We ran HSE06+D3(BJ) on Bi4STe5 (space group Cm, #8) (+0.75% shear strain between [010] and [001]) and found that its computed smallest direct gap is 0.888 eV. When BaAgAuF6 (space group C2, #5) (+6.75% shear strain between [001] and [010]) is calculated with DFT-PBEsol, the computed smallest direct gap is 0.621 eV. When InGaBP3 (space group P63mc, #186) (-1% biaxial strain in the (0001) plane) is calculated with DFT-HSE06, the computed smallest direct gap is 0.721 eV, the energy relative to the unstrained cell is 2.262 meV/atom and the mean in-plane stress, positive in tension is -1.943 GPa. When Sc2GaN3 (space group P2/m) is calculated with HSEsol, the computed smallest direct gap is 1.615 eV. When CaCuAs (space group P63/mmc, #194) is calculated with DFT-HSE06, the computed smallest direct gap is 1.191 eV. We ran DFT-HSE06 on In6GaAs7 (space group R3, #146) and found that its computed smallest direct gap is 0.500 eV and its hole mass (harmonic mean over directions) is 0.074 m_e. When NaPS2 (space group C2/c, #15) is calculated with N12, the computed smallest direct gap is 1.642 eV. When CH4 (space group C2/c, #15) (at 6 GPa) is calculated with HSE06+D3, the computed smallest direct gap is 9.890 eV. We ran DFT-HSE06 on Li2CdSTe (space group P3m1) (+3% biaxial strain in the (0001) plane) and found that its computed smallest direct gap is 2.449 eV, its hole mass (harmonic mean over directions) is 0.411 m_e, its energy relative to the unstrained cell is 8.095 meV/atom and its mean in-plane stress, positive in tension is 1.941 GPa. When Ag2AlBO4 (space group I-4, #82) is calculated with DFT-HSE06, the computed smallest direct gap is 2.878 eV. We ran r2SCANh on SnF3Br (space group Pmmn) and found that its computed smallest direct gap is 3.393 eV. When Ir2Sn2SeS (space group Pc, #7) (+2.4% biaxial strain in the (010) plane) is calculated with TPSSh, the computed smallest direct gap is 1.250 eV. When YAlN2 (space group P3m1, #156) is calculated with PBE0, the computed smallest direct gap is 4.346 eV. When La3LuO6 (space group P3m1, #156) is calculated with DSH+SOC, the computed smallest direct gap is 6.583 eV. When monoclinic As2Se3 (space group P21/c) is calculated with MN15-L, the computed smallest direct gap is 2.139 eV. Experiment gives As2Se3 (phase not stated) a smallest direct gap of 2.2 eV (single crystal, optical absorption and photoconduction). We ran r2SCAN-L on Ta4Ir5P5 (space group I-4) and found that its computed smallest direct gap is 1.083 eV. When Mg2AuGaSe4 (space group I-42m, #121) (at 4 GPa) is calculated with r2SCAN+D3(BJ), the computed smallest direct gap is 1.653 eV. We ran DFT (LDA) on CsYTe2 (space group P63/mmc, #194) (on the lattice of CsLaTe2) and found that its computed smallest direct gap is 1.908 eV. We ran HSEsol on CsLaOTe (space group R3m) and found that its computed smallest direct gap is 1.384 eV. We ran HSE06@PBE on stannite Ag2ZnSnS4 and found that its computed smallest direct gap is 1.196 eV. When CaMgPH (space group R-3m, #166) (-1% biaxial strain in the (0001) plane) is calculated with HLE17, the computed smallest direct gap is 2.811 eV. When the (1 0 0) CuIn2AsTe2 surface (space group I-4m2, #119) (4.4 Å film) is calculated with PBEsol+D3(BJ), the computed smallest direct gap is 0.351 eV. We ran M06-SX on fluorite-type BaBr2 (space group Fm-3m, #225) and found that its computed smallest direct gap is 5.964 eV. When Li2ZnGeSe4 (space group Pmn21, #31) is calculated with DFT-r2SCAN, the computed smallest direct gap is 1.805 eV. As measured, Li2ZnGeSe4 (monoclinic, Pc) has a band gap of 2.5 eV (approximate value).